formula  symmetry  theory  hole Fröhlich coupling constant  Frohlich parameter (electron)
Mg2CdSeS2  Cmc21  r2SCAN meta-GGA  2.1  0.82